Zr3O3N2 (No. 8), C-for-O substitution (C_O), site 2a at 0.55 0 0.01 by r2SCAN with HSE06 band edges (remark: further charges may be stable) -> (+4/+3) level relative to the valence band maximum 1.05 eV, (+4/+3) level's depth below the conduction band minimum 2.82 eV, (+3/+2) level relative to the valence band maximum 1.14 eV, (+3/+2) level's depth below the conduction band minimum 2.74 eV, (+2/-2) level relative to the valence band maximum 1.76 eV, (+2/-2) level's depth below the conduction band minimum 2.12 eV
ScAl3C3 (No. 194), H in an interstitial position (H_i) by r2SCAN with HSE06 band edges -> (+1/0) level relative to the valence band maximum 0.74 eV, (+1/0) level's depth below the conduction band minimum 0.00 eV
SnNbF7 (No. 11), F vacancy (V_F), site 2e at 0.38 0.25 0.42 by DD-RSH-CAM (remark: By its imaginary polar vibration the perfect crystal would distort at 0 K, and these numbers are for the undistorted form) -> (+1/0) level relative to the valence band maximum 3.59 eV, (+1/0) level's depth below the conduction band minimum 2.38 eV, (0/-1) level relative to the valence band maximum 5.66 eV, (0/-1) level's depth below the conduction band minimum 0.30 eV
La2W2O9 (P-1), La on W's site, site 2i at 0.34 0.35 0.8 by HSE -> (+3/+2) level relative to the valence band maximum 0.73 eV, (+3/+2) level's depth below the conduction band minimum 3.76 eV, (+2/+1) level relative to the valence band maximum 1.14 eV, (+2/+1) level's depth below the conduction band minimum 3.34 eV
GaAl2N3 (No. 8), Al vacancy (V_Al), site 2a at 0.39 0 0.28 by HSE -> (-2/-3) level relative to the valence band maximum 2.57 eV, (-2/-3) level's depth below the conduction band minimum 2.12 eV
Ga2GeTe (No. 122), Te vacancy (V_Te) by r2SCAN+rVV10 with HSE06 band edges -> (+2/0) level relative to the valence band maximum 0.16 eV, (+2/0) level's depth below the conduction band minimum 0.97 eV
Mg3Al2Si3O12 (No. 230), O vacancy (V_O) by r2SCAN with HSE06 band edges (remark: further charges may be stable) -> (+2/0) level relative to the valence band maximum 3.88 eV, (+2/0) level's depth below the conduction band minimum 3.17 eV
Sr2Hf3O8 (No. 12), Sr-on-Hf antisite (Sr_Hf), site 4h at 0 0.26 0.5 by HSE -> (-1/-2) level relative to the valence band maximum 1.31 eV, (-1/-2) level's depth below the conduction band minimum 4.64 eV
Rb2PtCl6 (No. 225), Cl interstitial (Cl_i) by r2SCAN+rVV10 with HSE06 band edges -> (+1/-1) level relative to the valence band maximum 1.64 eV, (+1/-1) level's depth below the conduction band minimum 1.52 eV
tetragonal double perovskite Ba2YTaO6, W-for-Ta substitution (W_Ta) by HSE -> (+1/0) level relative to the valence band maximum 3.73 eV, (+1/0) level's depth below the conduction band minimum 1.34 eV, (0/-1) level relative to the valence band maximum 4.25 eV, (0/-1) level's depth below the conduction band minimum 0.82 eV, (-1/-2) level relative to the valence band maximum 4.80 eV, (-1/-2) level's depth below the conduction band minimum 0.26 eV
Zn3TeS2 (No. 9), F-for-S substitution (F_S), site 4a at 0.4 0.26 0.64 by r2SCAN with HSE06 band edges (remark: further charges may be stable) -> (+1/-1) level relative to the valence band maximum 1.76 eV, (+1/-1) level's depth below the conduction band minimum 0.82 eV
Sc4In2O9 (No. 165), Sn-for-In substitution (Sn_In) by HSE -> (+1/-1) level relative to the valence band maximum 4.36 eV, (+1/-1) level's depth below the conduction band minimum 1.07 eV
wurtzite BeO, B–B complex (B_Be–B_Be) by r²SCAN -> (+2/0) level relative to the valence band maximum 5.25 eV, (0/-1) level relative to the valence band maximum 6.62 eV, (-1/-2) level relative to the valence band maximum 7.08 eV
BeCdSi2P4 (No. 82), Si-on-Be antisite (Si_Be) by HSE (remark: further charges may be stable) -> (+2/+1) level relative to the valence band maximum 1.27 eV, (+2/+1) level's depth below the conduction band minimum 0.79 eV, (+1/0) level relative to the valence band maximum 1.67 eV, (+1/0) level's depth below the conduction band minimum 0.39 eV
TiGeO4 (Cmmm), interstitial Ge by DD-RSH-CAM -> (+4/+3) level relative to the valence band maximum 3.21 eV
CoP3 skutterudite, Co vacancy (V_Co) by r2SCAN with HSE06 band edges (remark: further charges may be stable) -> (0/-1) level relative to the valence band maximum 0.01 eV, (0/-1) level's depth below the conduction band minimum 0.18 eV, (-1/-2) level relative to the valence band maximum 0.03 eV, (-1/-2) level's depth below the conduction band minimum 0.16 eV, (-2/-3) level relative to the valence band maximum 0.07 eV, (-2/-3) level's depth below the conduction band minimum 0.12 eV